Simulation summary

Formula, System, Method, Remark, Result
amorphous O66.67Ti33.33, Mn(Ti) defect, HSE, this method missed its lab check; a learned potential made the glass; only 2 of 6 sites gave a value, "1σ site-to-site variation in the vertical trap level above EV, charge state change 0 to +1 0.35 eV; 1σ site-to-site variation in the vertical trap level above EV, charge state change -1 to -2 0.18 eV"
amorphous Si40N40O20, As(Si) defect, HSE, this method missed its lab check in oxides; a learned potential made the glass, "1σ site-to-site variation in the vertical trap level above EV, charge state change +1 to 0 0.43 eV; 1σ site-to-site variation in the vertical trap level above EV, charge state change 0 to +1 0.41 eV; 1σ site-to-site variation in the vertical trap level above EV, charge state change 0 to -1 0.41 eV"
amorphous O60Ga40, La(Ga) defect, HSE, this method missed its lab check; a learned potential made the glass; only 3 of 6 sites gave a value, "1σ site-to-site variation in the vertical trap level above EV, charge state change +1 to 0 0.41 eV"
melt-quenched amorphous InGaZnO4, nitrogen interstitial defect (N_i), HSE, this method missed its lab check; a learned potential made the glass, "1σ site-to-site variation in the vertical trap level above EV, charge state change 0 to +1 0.24 eV; 1σ site-to-site variation in the vertical trap level above EV, charge state change -1 to 0 0.34 eV; 1σ site-to-site variation in the vertical trap level above EV, charge state change -2 to -1 0.35 eV; 1σ site-to-site variation in the vertical trap level above EV, charge state change -3 to -2 0.33 eV"
amorphous O75W25, P(O) defect, HSE, this method missed its lab check; a learned potential made the glass; only 2 of 6 sites gave a value, "1σ site-to-site variation in the vertical trap level above EV, charge state change 0 to +1 1.18 eV"
amorphous O71.43Nb28.57, S(O) defect, HSE, this method missed its lab check; a learned potential made the glass, "1σ site-to-site variation in the vertical trap level above EV, charge state change +1 to +2 1.10 eV; 1σ site-to-site variation in the vertical trap level above EV, charge state change +1 to 0 0.29 eV; 1σ site-to-site variation in the vertical trap level above EV, charge state change 0 to +1 0.21 eV; 1σ site-to-site variation in the vertical trap level above EV, charge state change -1 to 0 0.21 eV"
amorphous O60Sc40, C(i) defect, HSE, this method missed its lab check; a learned potential made the glass, "1σ site-to-site variation in the vertical trap level above EV, charge state change 0 to -1 0.40 eV; 1σ site-to-site variation in the vertical trap level above EV, charge state change -1 to 0 0.46 eV; 1σ site-to-site variation in the vertical trap level above EV, charge state change -1 to -2 0.49 eV; 1σ site-to-site variation in the vertical trap level above EV, charge state change -2 to -1 0.36 eV; 1σ site-to-site variation in the vertical trap level above EV, charge state change -3 to -2 0.34 eV; 1σ site-to-site variation in the vertical trap level above EV, charge state change -3 to -4 0.31 eV"
amorphous O66.67Hf33.33, In(Hf) defect, HSE, this method missed its lab check; a learned potential made the glass, "1σ site-to-site variation in the vertical trap level above EV, charge state change 0 to -1 0.50 eV; 1σ site-to-site variation in the vertical trap level above EV, charge state change -2 to -1 0.47 eV; 1σ site-to-site variation in the vertical trap level above EV, charge state change -2 to -3 0.27 eV; 1σ site-to-site variation in the vertical trap level above EV, charge state change -3 to -2 0.45 eV"